Calculated properties

With r²SCAN, we obtain for monoclinic Mo2V4C3As3 (C2/c) a formation energy relative to the convex hull of 73 meV per atom, a cohesive energy (E_coh) of 5.57 eV atom⁻¹, a DOS at E_F of 0.54 per eV per atom, an unenhanced Sommerfeld coefficient γ of 15.2 mJ/(mol K²) and a theoretical density of 7.38 g/cm3.
With r²SCAN, we obtain for tetragonal Zn3Pt4Mn (I4/mmm) a formation energy relative to the convex hull of 3 meV per atom, a cohesive energy (E_coh) of 4.46 eV atom⁻¹, a DOS at E_F of 0.21 per eV per atom, an unenhanced Sommerfeld coefficient γ of 3.92 mJ/(mol K²), a theoretical density of 14.94 g/cm3 and a formation energy with SOC of -0.633 eV atom⁻¹.
With r²SCAN, we obtain for tetragonal OsMoTa6 (I4/mmm) a formation energy relative to the convex hull of 5 meV per atom, a cohesive energy (E_coh) of 7.95 eV atom⁻¹, a DOS at E_F of 0.57 per eV per atom, an unenhanced Sommerfeld coefficient γ of 10.64 mJ/(mol K²), a theoretical density of 16.67 g/cm3 and a formation energy with SOC of -0.273 eV atom⁻¹.
Calculations on CrPd14In (P4/mmm) with r²SCAN yield a formation energy relative to the convex hull of 14 meV per atom, a cohesive energy (E_coh) of 4.12 eV atom⁻¹, a DOS at E_F of 1.28 per eV per atom, an unenhanced Sommerfeld coefficient γ of 48.2 mJ/(mol K²) and a theoretical density of 11.36 g/cm3.
Calculations on monoclinic Ag2TeO4 (C2/m) with r²SCAN yield a phonon entropy at 50 K of 23.1 J/(mol K), a phonon entropy at 100 K of 60.9 J/(mol K), a phonon entropy at 200 K of 127.4 J/(mol K), a phonon entropy at 298 K of 179.2 J/(mol K), a phonon entropy at 600 K of 287.7 J/(mol K) and a phonon entropy at 1000 K of 373.1 J/(mol K).
Calculations on tetragonal RuCaBa2O6 (I4/m) with PBEsol+DMFT (remark: not the ground state) yield an electronic specific-heat coefficient γ of 48.94 mJ/(mol K²).
Calculations on tetragonal Al5Pt2Ti (I4/mmm) (-2.4% uniaxial deformation along [100]) with PBEsol+DMFT yield an electronic specific-heat coefficient γ of 6.840 mJ/(mol K²).
Calculations on the (100) surface plane of orthorhombic Al2Fe3 (Fdd2) (6.4 Å thick film) with PBEsol+DMFT (remark: doubtful: the cells may differ in a second way, such as a distortion that only some of them made, so their differences needn't come from the stated change) yield an electronic specific-heat coefficient γ of 87.05 mJ/(mol K²).
Calculations on monoclinic Y3Se2S2 (C2/m) with r²SCAN+rVV10 yield a formation energy relative to the convex hull of 2 meV per atom, a cohesive energy (E_coh) of 5.81 eV atom⁻¹, a DOS at E_F of 0.25 per eV per atom, an unenhanced Sommerfeld coefficient γ of 4.06 mJ/(mol K²) and a theoretical density of 4.61 g/cm3.
With r²SCAN, we obtain for Ta3Nb4Rh (P4/mmm) a formation energy relative to the convex hull of 68 meV per atom, a cohesive energy (E_coh) of 7.01 eV atom⁻¹, a DOS at E_F of 0.97 per eV per atom, an unenhanced Sommerfeld coefficient γ of 18.40 mJ/(mol K²), a theoretical density of 12.09 g/cm3 and a formation energy with SOC of -0.133 eV atom⁻¹.
Calculations on Mg14GaSn (Amm2) with r²SCAN yield a formation energy relative to the convex hull of 57 meV per atom, a cohesive energy (E_coh) of 1.90 eV atom⁻¹, a DOS at E_F of 0.38 per eV per atom, an unenhanced Sommerfeld coefficient γ of 14.4 mJ/(mol K²), a theoretical density of 2.48 g/cm3 and a formation energy with SOC of -0.023 eV atom⁻¹.
With r²SCAN, we obtain for tetragonal PdMg2Si2 (P4/mbm) a formation energy relative to the convex hull of 43 meV per atom, a cohesive energy (E_coh) of 3.73 eV atom⁻¹, a DOS at E_F of 0.30 per eV per atom, an unenhanced Sommerfeld coefficient γ of 3.50 mJ/(mol K²) and a theoretical density of 4.19 g/cm3.
With PET-MAD, harmonic, on a structure that the potential relaxed and DFT didn't, we obtain for rhombohedral AlNiBaSi2 (R-3m) an ω_upper/ω_lower of the lowest phonon gap (MLIP, 1 if none) of 1, an E_ZP (ML potential) of 41.2 meV per atom and a vibrational entropy at 298 K from a machine-learning potential of 139.0 J/(mol K).
Calculations on sigma-Ta2Al (P42/mnm) with PBEsol+DMFT at 600 K with a fixed double counting yield a magnetic-ion character at the poorer band edge in DMFT, set to 0 if gapless or if a wide band determines the gap of 0.00 % and an electronic heat capacity coefficient by DMFT of 4.62 mJ/(mol K²).
With PBEsol+DMFT, we obtain for Zr2TiSe3Te3 (P3m1) (at 3 GPa) an electronic specific-heat coefficient γ of 6.129 mJ/(mol K²).
Calculations on cubic SnAgMg (F-43m) with r²SCAN yield a formation energy relative to the convex hull of 0.0 meV per atom, a cohesive energy (E_coh) of 2.77 eV atom⁻¹, a DOS at E_F of 0.34 per eV per atom, an unenhanced Sommerfeld coefficient γ of 2.43 mJ/(mol K²), a theoretical density of 6.13 g/cm3 and a formation energy with SOC of -0.155 eV atom⁻¹.
Calculations on orthorhombic GaTi3N (Cmcm) (temperature: 300) with self-consistent phonons (a learned potential corrected by r²SCAN, on DFT's structure as the potential relaxed it when warm) yield a SCPH phonon entropy S_ph(300 K) from an ML potential with an r²SCAN correction of 108.0 J/(mol K), a SCPH stabilisation temperature with a machine-learned force field corrected to the r2SCAN level of 0.0 K and an anharmonicity measure σ^A at 300 K without zero-point motion (SCPH, r2SCAN-corrected potential) of 0.14.
Calculations on Ba2CuGa3Sn4 (P-4m2) with r²SCAN yield a formation energy relative to the convex hull of 61 meV per atom, a cohesive energy (E_coh) of 3.36 eV atom⁻¹, a DOS at E_F of 0.33 per eV per atom, an unenhanced Sommerfeld coefficient γ of 7.8 mJ/(mol K²), a theoretical density of 6.46 g/cm3 and a formation energy with SOC of -0.403 eV atom⁻¹.
Calculations on monoclinic Au2Mg3Ca2 (C2/m) with r²SCAN yield a formation energy relative to the convex hull of 15 meV per atom, a cohesive energy (E_coh) of 2.88 eV atom⁻¹, a DOS at E_F of 0.43 per eV per atom, an unenhanced Sommerfeld coefficient γ of 7.14 mJ/(mol K²), a theoretical density of 5.46 g/cm3 and a formation energy with SOC of -0.593 eV atom⁻¹.
With r²SCAN+rVV10, we obtain for rhombohedral PaKAs2 (R-3m) a constant-volume heat capacity at 50 K of 38.8 J/(mol K), a constant-volume heat capacity at 100 K of 74.4 J/(mol K), a constant-volume heat capacity at 200 K of 92.4 J/(mol K), a constant-volume heat capacity at 298 K of 96.4 J/(mol K), a constant-volume heat capacity at 600 K of 98.8 J/(mol K) and a constant-volume heat capacity at 1000 K of 99.6 J/(mol K).
Calculations on orthorhombic AlCu (P212121) with r²SCAN yield a formation energy relative to the convex hull of 95 meV per atom, a cohesive energy (E_coh) of 3.89 eV atom⁻¹, a DOS at E_F of 0.25 per eV per atom, an unenhanced Sommerfeld coefficient γ of 1.16 mJ/(mol K²) and a theoretical density of 5.64 g/cm3. When AlCu (η, C2/m) is measured, the density is 5.31 g/cm³.
With self-consistent phonons (a learned potential corrected by r²SCAN+rVV10, on DFT's structure as the potential relaxed it when warm), we obtain for rhombohedral AlSe (R3m) a SCPH phonon entropy S_ph(600 K) from an ML potential with an r²SCAN correction of 92.2 J/(mol K), a SCPH lattice vibrational free energy at 600 K (r2SCAN-corrected machine-learned force field) of -125.4 meV per atom and an anharmonicity measure σ at 600 K from SCPH with an r2SCAN+rVV10-corrected potential of 0.266.
With r²SCAN, we obtain for tetragonal Au2PdFe (P4/mmm) a formation energy relative to the convex hull of 57 meV per atom, a cohesive energy (E_coh) of 3.93 eV atom⁻¹, a DOS at E_F of 0.45 per eV per atom, an unenhanced Sommerfeld coefficient γ of 4.20 mJ/(mol K²), a theoretical density of 14.78 g/cm3 and a formation energy with SOC of -0.048 eV atom⁻¹.
With r²SCAN, we obtain for orthorhombic Al3Ni (Pnma) a constant-pressure heat capacity at 300 K of 90.4 J/(mol K), a heat capacity per unit mass at 300 K of 0.648 J/(g K) and an electronic part of the specific heat of 0.8 J/(mol K).